First-principles data

formula	symmetry	case	functional	remark	result
Fm-3m KCl(100)/R-3c IrF3(10-11) heterojunction	-	-	r2SCAN+rVV10 with HSE06 band edges	-	VBM of KCl relative to IrF3 -0.262 eV; CBM of KCl relative to IrF3 3.10 eV
Hg3PbSe4	P-43m, No. 215	-	HSE	-	formation energy from the elements -0.3 eV/atom
MgCoSn2V3(PO4)6	P1, No. 1	-	r2SCAN+U	-	theoretical E_gap 0.8 eV
LiGa2TaN4	Pc, No. 7	-	r²SCAN	without LO-TO splitting	highest-frequency Γ mode without LO–TO splitting 846 cm⁻¹
ThOSe	P4/nmm, No. 129	temperature: 300	Boltzmann equation in the hybrid HSE06	-	HSE06-BTE ⟨κ_l⟩ at 300 K 7.93 W/mK; smallest eigenvalue of κ_lat (HSE06, phonon BTE, T = 300 K) 4.79 W/mK; max-to-min anisotropy ratio of the phonon thermal conductivity at 300 K from HSE06 BTE calculations 1.99; phonon ⟨Γ/ω⟩ at 300 K (HSE06, BTE) 1.12 %; wave-like tunneling fraction of κ_L at 300 K from the Boltzmann transport equation with HSE06 1.49 %
GeO2 glass	-	Cu interstitial defect, mean over sites	HSE	this method failed its lab check; a learned potential made the glass	U_eff = E(q+1) + E(q−1) − 2E(q) at q = +1 2.98 eV; U_eff = E(q+1) + E(q−1) − 2E(q) at q = 0 -0.57 eV
Tl2CdCl4	Pbam, No. 55	-	r2SCAN+rVV10 shifted to the HSE06 gap	-	a-axis refractive index at 589 nm 2.11; refractive index along the b axis at 589 nm 2.07; RI at 589 nm (along c) 2.08
monoclinic tetrathiafulvalene (C6H4S4)	-	at 6 GPa	HSE06+D3(BJ)	-	theoretical E_gap 1.6 eV